Calculated properties

Calculations on a random solid solution of MgW$_{x}$Mo$_{1-x}$O$_{4}$ (x = 0.1) [P2/c] with DFT-r2SCAN yield a ⟨d$_{NN}$(W–O)⟩ of 1.84 Å and a ⟨d$_{NN}$(Mo–O)⟩ of 1.83 Å.
Calculations on a random solid solution of Cd$_{x}$Mg$_{1-x}$Se (x = 0.743) [F$\bar{4}$3m] with r²SCAN+rVV10 yield a ⟨d$_{NN}$(Cd–Se)⟩ of 2.64 Å and a ⟨d$_{NN}$(Mg–Se)⟩ of 2.57 Å.
Calculations on a random alloy of Cd0.625V0.375S [P63mc] with r²SCAN+rVV10 yield a ⟨d$_{NN}$(Cd–S)⟩ of 2.54 Å and a ⟨d$_{NN}$(V–S)⟩ of 2.40 Å.
Calculations on a random alloy of In0.375Ga0.625Se [P-6m2] with r²SCAN+rVV10 yield an average In–In nearest-neighbor distance of 2.75 Å, a ⟨d$_{NN}$(In–Ga)⟩ of 2.60 Å, a ⟨d$_{NN}$(In–Se)⟩ of 2.63 Å, an average Ga–Ga nearest-neighbor distance of 2.46 Å and a ⟨d$_{NN}$(Ga–Se)⟩ of 2.47 Å.
Calculations on a random alloy of As2S2.625O0.375 [P21/c] with r²SCAN+rVV10 yield a ⟨d$_{NN}$(As–S)⟩ of 2.27 Å and a ⟨d$_{NN}$(As–O)⟩ of 1.81 Å.
With DFT-r2SCAN, we obtain for a random solid solution of Sc$_{2}$S$_{1.9}$Se$_{1.1}$ [Fddd] a ⟨d$_{NN}$(Sc–S)⟩ of 2.59 Å and a ⟨d$_{NN}$(Sc–Se)⟩ of 2.69 Å.
Calculations on a random alloy of Zr0.975Si0.025O2 [P21/c] with DFT-r2SCAN yield a ⟨d$_{NN}$(Zr–O)⟩ of 2.17 Å and a ⟨d$_{NN}$(Si–O)⟩ of 2.05 Å.
With r²SCAN+rVV10, we obtain for a random solid solution of CdSe$_{1-x}$S$_{x}$ (x = 0.371) [F$\bar{4}$3m] a ⟨d$_{NN}$(Cd–Se)⟩ of 2.64 Å and a ⟨d$_{NN}$(Cd–S)⟩ of 2.54 Å.
With DFT-r2SCAN, we obtain for a random solid solution of Be$_{x}$Zn$_{1-x}$SiN$_{2}$ (x = 0.75) [Pna2$_{1}$] a ⟨d$_{NN}$(Be–N)⟩ of 1.80 Å and a ⟨d$_{NN}$(Zn–N)⟩ of 1.98 Å.